1. tetragonal Ti<sub>4</sub>O<sub>5</sub>(100) deposited on tetragonal TaRu(110): r²SCAN+rVV10 W<sub>sep</sub> 3.84 J/m2, minimum distance across the interface d<sub>min</sub> 2.09 Å, CPD -2.18 eV
2. amorphous (ZrO<sub>2</sub>)<sub>0.521</sub>(TiO<sub>2</sub>)<sub>0.438</sub>(La<sub>2</sub>O<sub>3</sub>)<sub>0.042</sub>: r²SCAN+rVV10 (remark: a learned potential made the glass) harmonic lattice specific heat C<sub>V</sub> at 100 K 0.193 J/g·K, harmonic lattice specific heat C<sub>V</sub> at 150 K 0.307 J/g·K, harmonic lattice specific heat C<sub>V</sub> at 200 K 0.397 J/g·K, harmonic lattice specific heat C<sub>V</sub> at 250 K 0.463 J/g·K, harmonic lattice specific heat C<sub>V</sub> at room temperature 0.511 J/g·K, harmonic lattice specific heat C<sub>V</sub> at 400 K 0.573 J/g·K
3. Sc2ZrSnC (P4/mmm): r²SCAN Zr quadrupolar coupling magnitude 116 MHz, maximum zirconium nuclear quadrupole resonance (NQR) frequency 34.7 MHz, V<sub>zz</sub>(Sn) 0.28 ×10²¹ V/m², EFG asymmetry parameter η at the Sn site 0.00, V<sub>zz</sub>(C) -0.59 ×10²¹ V/m², EFG asymmetry parameter η at the C site 0.00
4. magnesium cyanamide (MgCN<sub>2</sub>) (Pnma, no. 62): r²SCAN modulus of rigidity (G) 54.6 GPa, modulus of elasticity in tension 136 GPa, ν 0.25, crystallographic density D<sub>x</sub> 2.53 g/cc, bulk modulus under hydrostatic loading 89.4 GPa, universal anisotropy index (5G_V/G<sub>R</sub> + K<sub>V</sub>/K<sub>R</sub> − 6) 0.30
5. Cu<sub>3</sub>AgO<sub>2</sub> (R-3m, no. 166), strontium substituting for silver (Sr<sub>Ag</sub>), at the chemical potential limit most favorable to the defect: r²SCAN with HSE06 band edges (remark: further charges may be stable) defect formation energy ΔH<sub>D</sub>,q (q = +1, E<sub>F</sub> = E<sub>V</sub>) 0.50 eV, defect formation energy ΔH<sub>D</sub>,q (q = 0, E<sub>F</sub> = E<sub>V</sub>) 2.28 eV
6. CdZn<sub>5</sub>B<sub>2</sub>P<sub>2</sub>O<sub>14</sub> (P1, no. 1): r²SCAN average distance d<sub>avg</sub> from Cd to the 4 nearest atoms 2.264 Å
7. NaPH (P1, no. 1): r²SCAN calculated minimum direct energy gap 2.38 eV
8. Hf5TiIn6 (Immm): r²SCAN Fermi-level density of states g(E<sub>F</sub>) in the presence of SOC 0.59 per eV per atom